Calculated properties

At the SevenNet-0 (machine-learned potential) level, Hg3ZnSTe3 [R3m, #160] shows a bulk modulus B of 37 GPa.
At the r2SCAN+rVV10 level, VNbCu6Te8 [P-42m, #111] shows a m_h* (ab plane) of 0.52 mₑ and an effective mass of holes in the c direction of 0.69 mₑ.
At the r2SCAN+rVV10 level, Te3Se [P3m1] shows a crystal density of 6.21 g cm⁻³, an energy relative to the most stable decomposition products of 61 meV atom⁻¹ and a cohesive energy per atom of 2.51 eV per atom.
At the DFT (PBEsol) level, GaYO3 [Imma, #74] shows a cell volume per atom of 11.0 Å³ per atom.
At the r2SCAN meta-GGA level, the 155Gd Mössbauer spectrum of Co5Gd [P6/mmm, #191] shows a Gd isomer shift relative to the SmPd3 source of 0.19 mm/s and a gadolinium nuclear quadrupole coupling e²Qq of 6.85 mm/s.
According to DFT-LDA, Mg2Ba2P2O [I4/mmm, #139] has a computed band-gap energy of 0.34 eV.
At the HSE06 hybrid DFT level, In4HgMgSe8 [R3m, #160] shows a computed band-gap energy of 0.55 eV.
According to r2SCAN+rVV10, UK2Sb2S6 [C2/m, #12] has a principal component of the electric field gradient at the potassium site of -1.62 ×10²¹ V/m², a η_Q(K) of 0.33, an unsigned quadrupole coupling constant (QCC) of K of 2.37 MHz, a max. NQR freq. (K) of 1.21 MHz, a principal component of the electric field gradient at the antimony site of -2.87 ×10²¹ V/m² and a η_Q(Sb) of 0.84.
According to RPBE, the (001) surface of Cu2MnSnTe4 [I-42m] has an energy of carbon adsorption with the revised Perdew–Burke–Ernzerhof (RPBE) functional of 4.20 eV.
According to r2SCAN meta-GGA, ThB3H12 [Fm-3c, #226] has a number of 1s electrons per hydrogen atom in filled states of 0.9 and a H 1s-band center vs. E_F (occupied states) of -7.27 eV.
At the r2SCAN meta-GGA level, a neutral Ge vacancy in In2Ge2O7 [Fd-3m] (Ge-rich) shows a change in total magnetization of 0.0 Bohr magnetons.
According to r2SCAN meta-GGA, CsAgAu2Se2 [C2/m] (-0.8% biaxial strain in the (001) plane) has a computed band-gap energy of 1.83 eV.
At the DFT (PBEsol) level, Cs7LaIr6O21 [P63/mmc] shows a maximum local moment m_max of 0.69 Bohr magnetons, a μ_0M of 0.00 T and an energy of the lowest non-ferromagnetic order relative to the ferromagnetic state of -62 meV per magnetic atom.
According to HSE06+D3, Sn3Zn2Te5 [R3m, #160] has a net magnetization of 0.00 Bohr magnetons per atom.
According to r2SCAN shifted to the HSE06 gap, BaLi3NaB6O12 [R-3, #148] has a long-wavelength index of refraction of 1.59, an ion-clamped dielectric constant of 2.53, a refractive index at a wavelength of 589 nm of 1.60, an optical anisotropy Δn in the long-wavelength limit of 0.007, a 589 nm birefringence of 0.007 and a reciprocal dispersive power of 78.
At the r2SCAN meta-GGA level, zinc germanium nitride [P21/c, #14] shows a C46 of 6.2 GPa.